{"compound": "orthorhombic BaPdP₂", "space_group": "Cmcm", "method": "DFT (r2SCAN)", "density of states within about 0.2 eV of the Fermi level [states/eV per atom]": 0.334}
{"compound": "monoclinic Zn₂Ge₂AsP₃", "space_group": "C2", "system": "erbium-on-zinc substitution, Δμ at the growth limit of lowest defect ΔHf", "method": "r²SCAN with HSE06 band edges", "formation energy with Fermi level at valence band top (charge +1) [eV]": 1.74, "formation energy with Fermi level at valence band top (charge 0) [eV]": 3.29, "formation energy with Fermi level at valence band top (charge -1) [eV]": 5.09, "formation energy with Fermi level at valence band top (charge -2) [eV]": 7.13, "formation energy with Fermi level at valence band top (charge -3) [eV]": 9.06}
{"compound": "tetragonal Nb₂MoCo", "space_group": "P4/mmm", "system": "(110) facet, thickness t = 8.9 Å", "method": "DFT-PBEsol", "surface energy [J/m²]": 2.47}
{"compound": "TeSe5", "space_group": "C2", "method": "r²SCAN+rVV10", "mean electron effective mass [electron masses]": 0.20}
{"compound": "tetragonal ZrNiCuSi₂", "space_group": "I-4m2", "system": "uniaxially strained by -1.2% along [100]", "method": "r²SCAN+rVV10", "calculated band gap [eV]": 0.00}
{"compound": "monoclinic Cd₂Hg₂SeS₂Te", "space_group": "Pm", "method": "DFT-PBEsol", "remark": "without LO-TO splitting", "highest zone-center phonon frequency [cm⁻¹]": 262}
{"compound": "monoclinic TaNb₃SbN₃", "space_group": "Cm", "method": "DFT-PBEsol", "density of states within about 0.2 eV of the Fermi level [states/eV per atom]": 0.275, "shear modulus (Hill average) [GPa]": 89.58, "Young's modulus (Hill average) [GPa]": 226.0, "Poisson's ratio (Hill average)": 0.262, "longitudinal speed of sound in a polycrystal [km/s]": 5.498, "transverse speed of sound in a polycrystal [km/s]": 3.124}
{"compound": "O₀.₄₅₄₅Si₀.₃₆₃₆N₀.₁₈₁₈ glass", "system": "bromine-on-oxygen substitution, average over sites", "method": "hybrid DFT (HSE06)", "remark": "this method failed its lab check in oxides; a learned potential made the glass; HSE06 spreads holes too much in silica", "transition level above valence band (0/-1) [eV]": 2.24, "transition level below conduction band (0/-1) [eV]": 3.22, "transition level above valence band (+1/-1) [eV]": 2.54, "transition level below conduction band (+1/-1) [eV]": 2.92}